{"compound": "intermetallic ZrTi5Ru6", "space_group": "Immm, #71", "method": "r²SCAN", "bulk modulus B [GPa]": 221}
{"compound": "Ga2SiSe", "space_group": "I-42d, #122", "method": "r²SCAN", "largest squared electromechanical coupling factor for thickness-shear vibration [%]": 2.7, "highest e31,f under substrate clamping [C/m²]": 0.40, "energy harvesting figure of merit in the optimum orientation [GPa]": 1.3}
{"compound": "intermetallic MgTaRuCu", "space_group": "P4222, #93", "method": "TASK", "average DOS within approximately ±0.4 eV of the Fermi level [states/eV per atom]": 0.527}
{"compound": "tantalum chromium phosphide (TaCrP)", "space_group": "Pnma, #62", "system": "(210) face, terminated by P over Ta", "method": "r²SCAN", "surface energy γ [J m⁻²]": 1.92}
{"compound": "melilite-type La2Be2GeO7", "method": "r²SCAN", "bulk modulus B [GPa]": 152}
{"compound": "intermetallic Sc2FeIn8", "space_group": "P4/mmm, #123", "method": "r²SCAN", "net magnetic moment μ [μ_B/atom]": 0.00}
{"compound": "PbCeGe2O8", "space_group": "I-4, #82", "method": "r²SCAN", "net magnetic moment μ [μ_B/atom]": 0.00}
{"compound": "Co0.492Pt0.508", "space_group": "Fm-3m, #225", "system": "randomly substituted solid solution", "method": "r²SCAN", "average magnitude of the local Pt spin moment (atomic spheres) [Bohr magnetons]": 0.34, "average magnitude of the local Co spin moment (atomic spheres) [Bohr magnetons]": 2.14}
{"compound": "EuAu3(CN)6·3H2O", "space_group": "P63/mcm, #193", "method": "r2SCAN+rVV10", "ħω_p [eV]": 0.91, "√⟨v_F²⟩ [×10⁵ m/s]": 1.03, "figure of merit ρ0λ [×10⁻¹⁶ Ω m²]": 119, "plasma frequency along the direction where it is lowest [eV]": 0.12, "max. plasma freq. [eV]": 1.11, "ρ0λ along the best axis [×10⁻¹⁶ Ω m²]": 81.7}
{"compound": "magnesium zirconium oxide (MgZrO3)", "space_group": "R3c, #161", "system": "evaluated at temperature T = 600 K", "method": "r²SCAN", "phonon thermal conductivity in the a direction inside one 100 nm grain [W m⁻¹ K⁻¹]": 3.8, "intragrain lattice thermal conductivity along b for a grain size of 100 nm [W m⁻¹ K⁻¹]": 3.8, "intragrain lattice thermal conductivity along c for a grain size of 100 nm [W m⁻¹ K⁻¹]": 3.9}
{"compound": "Y3Cu3Sb4", "space_group": "I-43d", "system": "Te on Sb's site, in the growth that favours it most", "method": "r2SCAN with HSE06 band edges", "defect formation enthalpy with the Fermi energy at midgap [eV]": 0.79}
{"compound": "La4Ni2Ag3", "space_group": "P2/m", "method": "r²SCAN", "free-carrier plasma energy without interband screening [eV]": 3.21, "lowest bare plasma energy over all polarisations [eV]": 2.58, "lowest plasmon excitation energy [eV]": 10.81, "plasmonic quality factor −ε1/ε2 at 633 nm": 0.28, "opaque-surface solar absorptance α_sol [%]": 40, "VLT (10 nm film) [%]": 31}
{"compound": "In4BAs4Sb", "space_group": "R3m, #160", "method": "r²SCAN", "lowest q = 0 optical phonon frequency ν_opt (minus sign if imaginary) [1/cm]": 32.39}
{"compound": "yttrium iridium germanide (Y4IrGe8)", "space_group": "Pmm2, #25", "method": "r²SCAN", "ħω_p [eV]": 3.74, "√⟨v_F²⟩ [×10⁵ m/s]": 5.62, "figure of merit ρ0λ [×10⁻¹⁶ Ω m²]": 21.2, "plasma frequency along the direction where it is lowest [eV]": 1.58, "max. plasma freq. [eV]": 4.75, "ρ0λ along the best axis [×10⁻¹⁶ Ω m²]": 13.2}
{"compound": "Sr3Ni2In3", "space_group": "Cmcm", "method": "r²SCAN", "real part ε1 of the complex permittivity for 633 nm light": -4.9, "optical dielectric constant (imaginary part, 633 nm)": 14}
{"compound": "Cs2RbGe2Br7", "space_group": "C2/m, #12", "system": "Ba_Cs center", "method": "r2SCAN+rVV10 with HSE06 band edges", "remark": "further charges may be stable", "zero-phonon line for hole capture in charge state 0 [eV]": 1.43, "E_rel (h⁺ capture at q = 0) [eV]": 1.49, "mean phonon energy ħω for hole capture at q = 0 [meV]": 8, "lower bound on the Huang–Rhys factor S for hole capture in charge state 0": 189.3, "classical activation barrier to radiationless hole capture at a centre of charge 0 [eV]": 0.00}
{"compound": "tetragonal double perovskite Sr2GaSbO6", "system": "p-type transport", "method": "HSE06 with spin–orbit coupling", "300 K Seebeck coefficient when doped to 1e+18 carriers per cubic centimeter [μV/K]": 723, "300 K Seebeck coefficient when doped to 1e+19 carriers per cubic centimeter [μV/K]": 524, "300 K Seebeck coefficient when doped to 1e+20 carriers per cubic centimeter [μV/K]": 327, "300 K Seebeck coefficient when doped to 1e+21 carriers per cubic centimeter [μV/K]": 136}
{"compound": "cesium rhodium oxide (Cs3Rh2O4)", "space_group": "Cmcm, #63", "method": "r²SCAN", "valence band effective density of states Nv at 300 K [per cm³]": 5.6e+20, "splitting between the top valence band and the next same-spin band [eV]": 0.00, "splitting between the highest spin-up and highest spin-down valence states [eV]": 0.11}
{"compound": "V4SnGeC2", "space_group": "P-6m2, #187", "method": "r²SCAN", "calculated band gap with SOC [eV]": 0.00}
{"compound": "CCl2F3I", "space_group": "Cmce, #64", "method": "r2SCAN+D3(BJ)", "remark": "doubtful", "effective mass of electrons [m0]": 3.37}
{"compound": "cesium vanadium sulfide (CsVS2)", "space_group": "C2/c, #15", "method": "r²SCAN", "largest local magnetic moment (spin contribution) [Bohr magnetons]": 0.000}
{"compound": "intermetallic CoAg", "space_group": "R-3m, #166", "system": "Mn_Co center, on 1 of 16 sublattice sites", "method": "r²SCAN", "average DOS within approximately ±0.4 eV of the Fermi level [states/eV per atom]": 0.574, "spin polarization near the Fermi level [%]": -54.50, "total spin magnetic moment of the cell [Bohr magnetons]": 31.42, "largest local magnetic moment (spin contribution) [Bohr magnetons]": 3.931}
{"compound": "Ba2MnO3F", "space_group": "P4/nmm, #129", "method": "r2SCAN+U", "average on-site force constant of Ba [N/m]": 113, "average on-site force constant of Mn [N/m]": 250, "average on-site force constant of O [N/m]": 107, "average on-site force constant of F [N/m]": 36}
{"compound": "intermetallic HfMnNi6", "space_group": "P4/mmm, #123", "method": "r²SCAN", "CIELAB lightness L*": 82, "colour parameter a*": -2, "yellowness (b*)": 2, "metric chroma C*ab": 3}